Simulation summary

Q: What does WC give for trigonal KAlBiH in P3m1?
A: The unit cell volume is 103.5 Å³ and the number of atoms in the cell is 4.

Task: estimate the MACE-MPA-0 (machine-learned potential) result for L12 Co3Al.
Answer: volume of the unit cell 45.35 Å³, number of atoms in the cell 4 and volume per atom 11.34 Å³